Computed values

| Compound | Space group | Method | Result |
|---|---|---|---|
| BN | P63mc | HSE06+D3 | unit cell volume 92.00 Å³; number of atoms in the cell 16 |
| C10H6N2Se2 | P-1 | rVV10 | unit cell volume 509.3 Å³; number of atoms in the cell 40 |
| BiCl3 | R-3c | DFT (r2SCAN) | unit cell volume (hexagonal axes) 713.3 Å³; number of atoms in the cell 24 |
| W3RuCN3 | P3m1 | SevenNet-l3i5 (machine-learned potential) | unit cell volume (Z = 1) 84.86 Å³; volume per atom 10.61 Å³ |
| GaB2N3 | Amm2 | r2SCAN+rVV10 | unit cell volume (Z = 4) 242.2 Å³; volume per atom 10.09 Å³ |
| Sr3Ti2VN6 | P4/nmm | DFT (r2SCAN) | unit cell volume (24 atoms) 342.5 Å³; volume per atom 14.27 Å³ |
| InAlN2 | P-6m2 | DFT (r2SCAN) | unit cell volume 50.46 Å³; number of formula units Z 1 |
| BaPtP2 | Cm | DFT (r2SCAN) | unit cell volume 192.2 Å³; number of formula units Z 2 |
| ScTaO4 | Cmmm | SG4 | unit cell volume 142.1 Å³; number of formula units Z 2 |
| LiLuCr3O8 | P3m1 | PBE+U | unit cell volume 143.0 Å³; number of atoms in the cell 13 |
| TaMn2Cr3 | Amm2 | PET-OMat-S (machine-learned potential) | unit cell volume (12 atoms) 149.5 Å³ |
| TlNaZn3O4 | Cm | MACE-MPA-0 (machine-learned potential) | unit cell volume (18 atoms) 263.8 Å³ |
| CrNiTe2 | P-3m1 | PET-OMat-S (machine-learned potential) | unit cell volume 80.09 Å³; number of formula units Z 1 |
| Ge3PbC4 | Pm | MACE-MPA-0 (machine-learned potential) | unit cell volume (8 atoms) 124.7 Å³; volume per atom 15.58 Å³ |
| BaZnGe | P6_3/mmc | MACE-MPA-0 (machine-learned potential) | unit cell volume 171.0 Å³; number of formula units Z 2 |
| KNaCa2Cl2Br4 | Amm2 | DFT (PBEsol) | unit cell volume 569.2 Å³; number of formula units Z 2; volume per atom 28.46 Å³ |